When arsenic replacing sulfur (As_S) in Cu2Ba3Cs2Sb2S10 in C2/m, monoclinic (site 8j at 0.06 0.14 0.74) is calculated with r2SCAN+rVV10 with HSE06 band edges (remark: further charges may be stable), the full width at half maximum of the emission band at room temperature for hole capture at charge -1 is 0.35 eV.
We ran r2SCAN with HSE06 band edges on zirconium replacing lanthanum (Zr_La) in PtLa2BaO5 in P4/mbm, tetragonal (remark: further charges may be stable) and found that its full width at half maximum of the emission band at room temperature for hole capture at charge -1 is 0.67 eV.